At the DFT-PBE level, HfIr [#216] shows an energy of formation of 0.2 eV per atom. In the lab, HfIr (phase not stated) shows a formation enthalpy of -196.1 kJ/mol (crystal structure not reported).

At the DFT-PBE level, yttrium disilicide [#166] shows an energy of formation of -0.6 eV per atom.

At the DFT-r2SCAN level, ZrNbCN [#156] shows an energy of formation of -1.2 eV per atom.

According to MACE-MPA-0 (machine-learned potential), ZrSiC2 [#156] has an energy of formation of 0.0 eV per atom.

At the r²SCANh level, MgCd2WO6 [#146] shows an energy of formation of -2.0 eV per atom.

According to DFT-r2SCAN, TaMoC2 [#164] has an energy of formation of -0.1 eV per atom.

According to DFT-r2SCAN, TiVCoB2 [Cmmm] has an energy of formation of -0.7 eV per atom.

At the PET-OMAD-S (machine-learned potential) level, Al2ScInN4 [#99] shows an energy of formation of -1.0 eV per atom.

At the DFT-r2SCAN level, tetragonal spinel lithium zinc niobate shows an energy of formation of -2.5 eV per atom.

According to DFT-PBE, Ta2VB6 [#166] has an energy of formation of -0.7 eV per atom.

At the DFT-r2SCAN level, TaVN [P3m1] shows an energy of formation of -0.9 eV per atom.

At the DFT-PBEsol level, C15 CaAl2 shows an energy of formation of -0.3 eV per atom. Experimentally, it has a formation enthalpy of -0.346 eV/atom.